Calculated properties

Q: What does r2SCAN give for the Ti-In-Al compound Ti3InAl2 (P4/mmm)?
A: The mean Bader charge (Ti) is 0.77 e, the mean Bader charge (In) is -0.78 e and the mean Bader charge (Al) is -0.76 e.

Task: estimate the r2SCAN result for the Ti-Fe-Ni compound TiFe3Ni12 (P4/mmm).
Answer: mean Bader charge (Ti) 1.45 e, mean Bader charge (Fe) 0.53 e and mean Bader charge (Ni) -0.25 e

Task: estimate the r2SCAN result for TlHg2InF8 (P-1).
Answer: mean Bader charge (Tl) 0.94 e, mean Bader charge (Hg) 1.33 e, mean Bader charge (In) 2.19 e and mean Bader charge (F) -0.72 e

Q: What does r2SCAN give for the Pt-Au-Zn compound Pt2AuZn6 (Immm)?
A: The mean Bader charge (Pt) is -1.09 e, the mean Bader charge (Au) is -0.85 e and the mean Bader charge (Zn) is 0.50 e.

Task: estimate the r2SCAN+rVV10 result for C16H10AgClN4O6 (P-1).
Answer: mean Bader charge (Ag) 0.71 e, mean Bader charge (C) 0.28 e, mean Bader charge (O) -1.10 e, mean Bader charge (N) -1.03 e, mean Bader charge (H) 0.22 e and mean Bader charge (Cl) 3.32 e

Q: What does r2SCAN+rVV10 give for C24H24CuN6O14S2 (P-1)?
A: The mean Bader charge (N) is -0.98 e, the mean Bader charge (H) is 0.35 e, the mean Bader charge (Cu) is 1.18 e, the mean Bader charge (C) is 0.55 e, the mean Bader charge (O) is -1.24 e and the mean Bader charge (S) is 0.26 e.

Q: What does r2SCAN give for GdHTe (P-6m2)?
A: The mean Bader charge (Gd) is 1.74 e, the mean Bader charge (H) is -0.62 e and the mean Bader charge (Te) is -1.12 e.

Q: What does r2SCAN give for CaAg2ZrF8 (I-4)?
A: The mean Bader charge (Ag) is 0.79 e, the mean Bader charge (Ca) is 1.72 e, the mean Bader charge (Zr) is 2.89 e and the mean Bader charge (F) is -0.77 e.

Q: What does r2SCAN+rVV10 give for cesium silver copper bromide (CsAgCu2Br4) (I222)?
A: The mean Bader charge (Cs) is 0.84 e, the mean Bader charge (Ag) is 0.48 e, the mean Bader charge (Cu) is 0.45 e and the mean Bader charge (Br) is -0.55 e.

Task: estimate the r2SCAN result for scandium indium iridium oxide (Sc2InIrO8) (Cmmm).
Answer: mean Bader charge (Sc) 2.13 e, mean Bader charge (In) 2.00 e, mean Bader charge (Ir) 2.48 e and mean Bader charge (O) -1.09 e

Q: What does r2SCAN give for Zr20Sn13 (P2/m)?
A: The mean Bader charge (Zr) is 1.09 e and the mean Bader charge (Sn) is -1.67 e.

Q: What does r2SCAN give for SrSiP2 (I-42d)?
A: The mean Bader charge (Sr) is 1.47 e, the mean Bader charge (Si) is 2.05 e and the mean Bader charge (P) is -1.76 e.

Task: estimate the r2SCAN result for the Co-Rh-Pt compound Co3Rh2Pt2 (C2/m).
Answer: mean Bader charge (Co) 0.44 e, mean Bader charge (Rh) -0.05 e and mean Bader charge (Pt) -0.61 e

Task: estimate the r2SCAN result for Si (P2221).
Answer: mean Bader charge (Si) 0.00 e

Q: What does r2SCAN give for the La-Mg-In compound La5MgIn6 (Immm)?
A: The mean Bader charge (La) is 1.17 e, the mean Bader charge (Mg) is 1.41 e and the mean Bader charge (In) is -1.21 e.

Task: estimate the r2SCAN result for NaTl-type LiCd.
Answer: mean Bader charge (Li) 0.86 e and mean Bader charge (Cd) -0.86 e

Q: What does r2SCAN give for La12Ga5Sn (Immm)?
A: The mean Bader charge (La) is 0.86 e, the mean Bader charge (Ga) is -1.64 e and the mean Bader charge (Sn) is -2.11 e.

Task: estimate the r2SCAN result for FePd7Cu4 (P-3m1).
Answer: mean Bader charge (Fe) 0.84 e, mean Bader charge (Pd) -0.25 e and mean Bader charge (Cu) 0.23 e

Task: estimate the r2SCAN result for K2W3O9(TeO3) (P21/c).
Answer: mean Bader charge (K) 0.90 e, mean Bader charge (W) 3.13 e, mean Bader charge (Te) 2.42 e and mean Bader charge (O) -1.14 e

Q: What does r2SCAN give for CsTlSiF6 (P312)?
A: The mean Bader charge (Cs) is 0.95 e, the mean Bader charge (Tl) is 0.90 e, the mean Bader charge (Si) is 3.41 e and the mean Bader charge (F) is -0.88 e.

Q: What does r2SCAN give for the Nb-W compound NbW (P4/nmm)?
A: The mean Bader charge (Nb) is 0.48 e and the mean Bader charge (W) is -0.48 e.

Task: estimate the r2SCAN result for manganese iron carbide (Mn2FeC) (P2_1/c).
Answer: mean Bader charge (Mn) 0.62 e, mean Bader charge (Fe) 0.24 e and mean Bader charge (C) -1.48 e

Task: estimate the r2SCAN+U result for neodymium molybdenum oxide (Nd3MoO7) (P2_12_12_1).
Answer: mean Bader charge (Nd) 2.21 e, mean Bader charge (Mo) 2.65 e and mean Bader charge (O) -1.33 e

Q: What does r2SCAN give for the Li-Mg-Rh compound LiMg2Rh (Fm-3m)?
A: The mean Bader charge (Li) is 0.83 e, the mean Bader charge (Mg) is 1.43 e and the mean Bader charge (Rh) is -3.69 e.

Task: estimate the r2SCAN+U result for Ba4SrU3O12 (C2).
Answer: mean Bader charge (Ba) 1.59 e, mean Bader charge (Sr) 1.59 e, mean Bader charge (U) 2.67 e and mean Bader charge (O) -1.33 e

Task: estimate the r2SCAN result for Ag3V4O12 (P1).
Answer: mean Bader charge (Ag) 0.92 e, mean Bader charge (V) 2.29 e and mean Bader charge (O) -0.99 e

Q: What does r2SCAN give for the La-Cu-In compound La2Cu3In5 (Ibam)?
A: The mean Bader charge (La) is 1.48 e, the mean Bader charge (Cu) is -0.54 e and the mean Bader charge (In) is -0.27 e.

Task: estimate the r2SCAN result for the Pd-Ti-Al compound Pd2TiAl (P4/mmm).
Answer: mean Bader charge (Pd) -1.58 e, mean Bader charge (Ti) 1.29 e and mean Bader charge (Al) 1.87 e

Q: What does r2SCAN give for Y3MgAgAu2In2 (Amm2)?
A: The mean Bader charge (Y) is 1.70 e, the mean Bader charge (Mg) is 1.42 e, the mean Bader charge (Ag) is -1.56 e, the mean Bader charge (Au) is -2.13 e and the mean Bader charge (In) is -0.35 e.

Q: What does r2SCAN give for Ag2BrF2 (Immm)?
A: The mean Bader charge (Ag) is 0.87 e, the mean Bader charge (Br) is -0.29 e and the mean Bader charge (F) is -0.72 e.

Task: estimate the r2SCAN result for the Lu-Au-Al compound LuAu3Al7 (R-3c).
Answer: mean Bader charge (Lu) 1.70 e, mean Bader charge (Au) -3.80 e and mean Bader charge (Al) 1.38 e

Q: What does r2SCAN give for Nb6RhZn (I4/mmm)?
A: The mean Bader charge (Nb) is 0.33 e, the mean Bader charge (Rh) is -1.50 e and the mean Bader charge (Zn) is -0.50 e.